r2SCAN+rVV10 run on BaNp2S4 in Cmcm, No. 63 finished: Ba 5p electron count per atom (filled states) = 6.0, barium 5p band centre (filled states only, Fermi level at zero) = -13.47 eV, Np 6d electron count per atom (filled states) = 2.0, Np 5f electron count per atom (filled states) = 4.2, neptunium 5f band centre (filled states only, Fermi level at zero) = -0.75 eV, S 3p electron count per atom (filled states) = 4.7
r2SCAN+U run on FePdTeO6 in C2 finished: Fe 3d electron count per atom (filled states) = 6.1, centre of gravity of the occupied Fe 3d states with respect to the top of the valence band = -3.56 eV, Pd 4d electron count per atom (filled states) = 7.9, centre of gravity of the occupied Pd 4d states with respect to the top of the valence band = -4.71 eV, Te 5s electron count per atom (filled states) = 0.7, centre of gravity of the occupied Te 5s states with respect to the top of the valence band = -10.75 eV
r2SCAN+U run on CdMn2TiO6 in R3, No. 146 finished: O 2p electron count per atom (filled states) = 5.1, centre of gravity of the occupied O 2p states with respect to the top of the valence band = -3.77 eV
r²SCAN run on SrPdGa2Ge in Imm2, No. 44 finished: Ge 4s electron count per atom (filled states) = 1.4, germanium 4s band centre (filled states only, Fermi level at zero) = -8.85 eV, Ge 4p electron count per atom (filled states) = 3.1, germanium 4p band centre (filled states only, Fermi level at zero) = -2.99 eV
r²SCAN run on RbBiClF3 in C2/m, No. 12 finished: Cl 3p electron count per atom (filled states) = 5.6, centre of gravity of the occupied Cl 3p states with respect to the top of the valence band = -0.74 eV, F 2p electron count per atom (filled states) = 5.7, centre of gravity of the occupied F 2p states with respect to the top of the valence band = -2.78 eV
r2SCAN+U run on Cs2LiPuI5 in Cmc21, No. 36 finished: Cs 5p electron count per atom (filled states) = 6.0, centre of gravity of the occupied Cs 5p states with respect to the top of the valence band = -10.12 eV, Pu 6d electron count per atom (filled states) = 1.4, Pu 5f electron count per atom (filled states) = 6.0, centre of gravity of the occupied Pu 5f states with respect to the top of the valence band = -0.40 eV, I 5p electron count per atom (filled states) = 5.5
r²SCAN run on Zr4CP2N in P-3m1, No. 164 finished: Zr 4d electron count per atom (filled states) = 2.8, zirconium 4d band centre (filled states only, Fermi level at zero) = -3.07 eV, C 2p electron count per atom (filled states) = 3.3, carbon 2p band centre (filled states only, Fermi level at zero) = -2.94 eV, P 3p electron count per atom (filled states) = 3.8, phosphorus 3p band centre (filled states only, Fermi level at zero) = -3.13 eV
r²SCAN run on Zn2In3Ga4 in C2/m, No. 12 finished: Zn 3d electron count per atom (filled states) = 9.9, zinc 3d band centre (filled states only, Fermi level at zero) = -7.75 eV, In 5s electron count per atom (filled states) = 1.3, indium 5s band centre (filled states only, Fermi level at zero) = -4.60 eV, In 5p electron count per atom (filled states) = 1.8, indium 5p band centre (filled states only, Fermi level at zero) = -3.90 eV
r2SCAN+rVV10 run on LaInTe2 in R3m, No. 160 finished: Te 5s electron count per atom (filled states) = 1.7, centre of gravity of the occupied Te 5s states with respect to the top of the valence band = -10.93 eV, Te 5p electron count per atom (filled states) = 4.5, centre of gravity of the occupied Te 5p states with respect to the top of the valence band = -2.48 eV
r²SCAN run on Au2SnAs in R-3m, No. 166 finished: As 4s electron count per atom (filled states) = 1.9, arsenic 4s band centre (filled states only, Fermi level at zero) = -10.89 eV, As 4p electron count per atom (filled states) = 3.6, arsenic 4p band centre (filled states only, Fermi level at zero) = -3.53 eV
r²SCAN run on La2Pd8B in Amm2, No. 38 finished: B 2p electron count per atom (filled states) = 2.3, boron 2p band centre (filled states only, Fermi level at zero) = -3.82 eV
r²SCAN run on K3ErSi3O8(OH)2 in Pnma, No. 62 finished: K 3p electron count per atom (filled states) = 6.0, centre of gravity of the occupied K 3p states with respect to the top of the valence band = -11.35 eV, Er 5d electron count per atom (filled states) = 1.2, centre of gravity of the occupied Er 5d states with respect to the top of the valence band = -2.30 eV, H 1s electron count per atom (filled states) = 0.4, centre of gravity of the occupied H 1s states with respect to the top of the valence band = -6.24 eV